Calculated properties

| formula | space group | functional | result |
|---|---|---|---|
| Yb-In-Pb compound Yb2InPb2 | No. 65 | r2SCAN meta-GGA | cell volume (Z = 4) 549.0 Å³ |
| hafnium(III) nitride | No. 194 | DFT (PBEsol) | volume of the conventional unit cell (4 atoms) 47.09 Å³ |
| BaSrCeFeO6 | No. 216 | TM | unit-cell volume 548.7 Å³; number of atoms in the cell 40 |
| Ru5GeSi4 | No. 123 | r2SCAN meta-GGA | unit cell volume (10 atoms) 126.4 Å³ |
| Zr-Ta-Cr compound Zr2Ta3Cr | No. 166 | r2SCAN meta-GGA | cell volume (hexagonal axes, 18 atoms) 340.4 Å³ |
| antifluorite dilithium oxide | - | r²SCAN+rVV10 | volume of the unit cell 95.64 Å³; number of atoms in the cell 12; volume per atom 7.970 Å³ |
| Zr5CuGe3 (zirconium copper germanide) | No. 193 | r2SCAN meta-GGA | cell volume V 335.9 Å³; number of formula units Z 2 |
| Pd-Sn compound Pd5Sn | No. 12 | HSE12s | volume of the conventional unit cell (Z = 2) 186.4 Å³ |
| GaAl3Sb4 | R3m | HSE06 hybrid DFT | volume of the unit cell (hexagonal axes) 702.0 Å³; number of atoms in the cell 24 |
| Be2ZnF6 (beryllium zinc fluoride) | No. 21 | PET-OMat-S (machine-learned potential) | cell volume 279.0 Å³; number of atoms in the cell 18; volume per atom 15.50 Å³ |
| BaSc2Se4 (barium scandium selenide) | No. 63 | r2SCAN meta-GGA | unit cell volume 728.0 Å³; number of formula units Z 4 |
| Fe-Rh-Co-Al compound Fe2RhCoAl4 | No. 123 | DFT (PBE) | volume of the unit cell 97.79 Å³; number of atoms in the cell 8 |